| formula | symmetry | method | elastic constant (C46) [GPa] |
|---|---|---|---|
| Ce2Te4O11 | C2/c | r²SCAN+U | -9.2 |